| Compound | Space group | System | Theory | Formation energy of a close antisite pair [eV] |
|---|---|---|---|---|
| Pt3Si | C2/m | Pt and Si on each other's sites, charge: 0 | r2SCAN | 1.89 |
| CdTe | P6422 | Cd and Te on each other's sites, charge: 0 | r2SCAN+rVV10 | 3.04 |